DFT results

Q: What does r2SCAN give for Y3RhPd2 (space group No. 65)?
A: The width of the hyperbolic region is 0.00 eV and the mean imaginary dielectric constant ε₂ due to interband transitions at wavelengths of 800 to 2500 nm is 17.

Task: estimate the r2SCAN result for BaLaN4 (space group No. 5).
Answer: width of the hyperbolic region 1.12 eV and mean imaginary dielectric constant ε₂ due to interband transitions at wavelengths of 800 to 2500 nm 8.9

Q: What does r2SCAN give for MgCoAl3 (space group No. 62)?
A: The width of the hyperbolic region is 0.00 eV and the mean imaginary dielectric constant ε₂ due to interband transitions at wavelengths of 800 to 2500 nm is 47.

Q: What does r2SCAN give for Y3Ni2Cu9 (space group No. 71)?
A: The width of the hyperbolic region is 0.00 eV and the mean imaginary dielectric constant ε₂ due to interband transitions at wavelengths of 800 to 2500 nm is 44.

Task: estimate the r2SCAN result for Ba3Ag2Ga9 (space group Immm).
Answer: width of the hyperbolic region 0.00 eV and mean imaginary dielectric constant ε₂ due to interband transitions at wavelengths of 800 to 2500 nm 39

Q: What does r2SCAN give for NiRu4Ir (space group Amm2)?
A: The width of the hyperbolic region is 0.00 eV and the mean imaginary dielectric constant ε₂ due to interband transitions at wavelengths of 800 to 2500 nm is 90.

Task: estimate the r2SCAN result for Ba2In7Sn (space group No. 115).
Answer: width of the hyperbolic region 0.00 eV and mean imaginary dielectric constant ε₂ due to interband transitions at wavelengths of 800 to 2500 nm 30

Q: What does r2SCAN give for Sc6GeS5 (space group C2/m)?
A: The width of the hyperbolic region is 0.00 eV and the mean imaginary dielectric constant ε₂ due to interband transitions at wavelengths of 800 to 2500 nm is 3.8.